Calculated properties

Crystal  Space group  Functional  Cell volume V [Å³]  Number of formula units Z
HfSn4Se10  P-3m1  r²SCAN+rVV10  392.1  1